Computed values

Within MACE-MPA-0 (machine-learned potential), Ag1 Ti2 (space group I4/mmm, tetragonal) is found to have a unit cell volume of 103.3 Å³ and a number of formula units Z of 2. Within GGA-PBEsol, Au3 Cd2 (space group C2/m, monoclinic) is found to have a unit cell volume of 179.0 Å³ and a number of atoms in the cell of 10. Within GGA-PBEsol, Al2 As1 B1 P2 (space group I$\bar{4}$m2, tetragonal) is found to have a unit cell volume of 215.7 Å³ and a number of atoms in the cell of 12. Within GGA-PBE, barium zirconium oxide (space group I4/mcm, tetragonal) is found to have a unit cell volume of 304.0 Å³, a number of atoms in the cell of 20 and a volume per atom of 15.20 Å³. Within GGA-PBEsol, Fe1 O2 Sr1 (space group P4/mmm, tetragonal) is found to have a unit cell volume (Z = 1) of 51.42 Å³ and a volume per atom of 12.85 Å³. wurtzite mercury(II) selenide was studied in MACE-MPA-0+D3(BJ) (machine-learned potential), where its unit cell volume equals 118.9 Å³ and its number of formula units Z equals 2. Within r²SCAN, barium sulphate (space group Cmcm, orthorhombic) is found to have a unit cell volume of 405.2 Å³, a number of atoms in the cell of 24 and a volume per atom of 16.88 Å³. Within GGA-PBEsol, I6 K2 Ru1 (space group Fm$\bar{3}$m, cubic) is found to have a unit cell volume (Z = 4) of 1307 Å³. Cu3 Ge1 La2 (space group Pmm2, orthorhombic) was studied in HSE, where its unit cell volume equals 132.2 Å³ and its number of atoms in the cell equals 6. Within PW91, anatase hafnium(IV) oxide is found to have a unit cell volume (12 atoms) of 171.1 Å³. In2 O11 Ti5 (space group P2$_{1}$/m, monoclinic) was studied in r2SCAN+U+rVV10, where its unit cell volume (36 atoms) equals 586.1 Å³. cubic zirconium(IV) carbide was studied in PBEsol+SOC, where its unit cell volume equals 101.9 Å³ and its number of atoms in the cell equals 8. Al9 Co3 Nd2 (space group Cmcm, orthorhombic) was studied in GGA-PBE, where its unit cell volume (Z = 4) equals 920.1 Å³. Mn4 Pb3 Sc4 Si1 (space group I4mm, tetragonal) was studied in HSE, where its unit cell volume equals 508.8 Å³ and its number of atoms in the cell equals 24. Au2 In1 Y2 (space group Cmmm, orthorhombic) was studied in HSE, where its unit cell volume equals 236.2 Å³, its number of formula units Z equals 2 and its volume per atom equals 23.62 Å³. N2 Sc1 Y1 (space group R$\bar{3}$m, rhombohedral) was studied in GGA-PBE, where its unit cell volume (hexagonal axes, Z = 3) equals 157.2 Å³. Cd1 Ga4 Zn5 (space group R$\bar{3}$m, rhombohedral) was studied in SevenNet-l3i5 (machine-learned potential), where its unit cell volume (hexagonal axes) equals 530.4 Å³ and its number of formula units Z equals 3. C1 Nb1 Ru1 Ti1 (space group P$\bar{6}$m2, hexagonal) was studied in HSEsol, where its unit cell volume equals 101.7 Å³ and its number of atoms in the cell equals 8. O8 Si1 Ti3 (space group Pm, monoclinic) was studied in GGA-PBE, where its unit cell volume equals 187.1 Å³ and its number of atoms in the cell equals 12. KCuC2 (space group P42/mmc) was studied in r2SCAN+D4, where its unit cell volume equals 176.4 Å³, its number of atoms in the cell equals 8 and its volume per atom equals 22.06 Å³. Ag1 N1 Sc3 (space group Pm$\bar{3}$m, cubic) was studied in GGA-PBEsol, where its unit cell volume (Z = 1) equals 84.04 Å³. Au1 Ge4 K3 (space group Pmmn, orthorhombic) was studied in r²SCAN, where its unit cell volume (16 atoms) equals 485.1 Å³ and its volume per atom equals 30.32 Å³. Within r²SCAN, hexagonal nickel monoantimonide is found to have a unit cell volume of 68.46 Å³, a number of formula units Z of 2 and a volume per atom of 17.11 Å³. ordered Mg$_{0.5}$Cd$_{0.5}$S (space group P$\bar{4}$m2, tetragonal) was studied in GGA-PBEsol, where its unit cell volume (4 atoms) equals 94.44 Å³ and its volume per atom equals 23.61 Å³. beryllium orthosilicate (space group R$\bar{3}$, rhombohedral) was studied in r²SCAN, where its unit cell volume (hexagonal axes, Z = 18) equals 1113 Å³. Hf1 S4 Se4 Ti2 Zr1 (space group C2/m, monoclinic) was studied in rev-vdW-DF2, where its unit cell volume (24 atoms) equals 521.6 Å³. Nb3PtSi4 (space group Pm) was studied in GGA-PBEsol, where its unit cell volume (8 atoms) equals 120.5 Å³ and its volume per atom equals 15.06 Å³. Within PBE+U, Cr1 Li1 O4 P1 (space group Pnma, orthorhombic) is found to have a unit cell volume of 310.5 Å³ and a number of formula units Z of 4. Within r2SCAN-L, Hf2 N2 Zr1 (space group R3m, rhombohedral) is found to have a unit cell volume (hexagonal axes) of 211.1 Å³ and a number of atoms in the cell of 15. Cd1 F3 Li1 (space group Pm$\bar{3}$m, cubic) was studied in LDA, where its unit cell volume equals 46.74 Å³ and its number of atoms in the cell equals 5. ordered Mg$_{0.75}$Zn$_{0.25}$F$_{2}$ (space group Imm2, orthorhombic) was studied in GGA-PBEsol, where its unit cell volume (48 atoms) equals 532.2 Å³. Nb4InC2O (space group P-6m2) was studied in r²SCAN, where its unit cell volume equals 109.8 Å³, its number of formula units Z equals 1 and its volume per atom equals 13.73 Å³.